Calculated properties

[DFT-r2SCAN] W2OsRh3 (space group #13): crystallographic density Dx = 16.74 g/cc, E_compound − E_competing phases = 42 meV per atom, E_coh = 6.91 eV/atom, Fermi-level density of states = 0.56 per eV per atom
[DFT-r2SCAN] silver gallium oxide (space group #122): theoretical electronic band gap = 0.45 eV [measured: AgGaO2 (β, cristobalite type): band gap 2.18 eV]
[DFT-r2SCAN] Y5Rh2O12 (space group #12), pressure: 4 GPa: cell volume per atom = 12.8 Å³ per atom
[r2SCAN with HSE06 band edges] InTa(PO4)2(SO4) (space group #9), indium antisite on the tantalum site (remark: further charges may be stable): emission bandwidth at 300 K for electron capture by a center of charge -1 = 0.81 eV